Calculations on monoclinic ordered La2In0.5Al0.5 (C2/m) with r²SCAN yield a logarithmic derivative of the magnetic moment with respect to volume of 1.68 and a bulk modulus of elasticity of 35.1 GPa.
Calculations on hexagonal ZrIrGe (P-6m2) with HISS+SOC yield an electronic DOS in a window of about ±0.2 eV centered on the Fermi energy of 0.528 states/eV per atom and a ⟨v_F⟩ of 4.922 10⁵ m/s.
With r²SCAN, we obtain for tetragonal Pt7CuBi2Sb2 (I4/mmm) a Pt 5d electron count per atom (filled states) of 9.1, an occupied Pt 5d band center relative to the Fermi level of -3.32 eV, a Cu 3d electron count per atom (filled states) of 9.7, an occupied Cu 3d band center relative to the Fermi level of -2.21 eV, a Bi 6s electron count per atom (filled states) of 1.9 and an occupied Bi 6s band center relative to the Fermi level of -11.09 eV.
Calculations on trigonal RbTlTeCl6 (P-31c) with r2SCAN+rVV10 yield an EFG V_zz (Rb) of 2.74 ×10²¹ V/m², a rubidium electric field gradient (EFG) asymmetry parameter of 0.00, a magnitude of the Rb quadrupole coupling constant of 8.85 MHz, a Rb NQR frequency ν_NQR (highest line) of 4.43 MHz, an EFG V_zz (Tl) of 7.43 ×10²¹ V/m² and a thallium electric field gradient (EFG) asymmetry parameter of 0.00.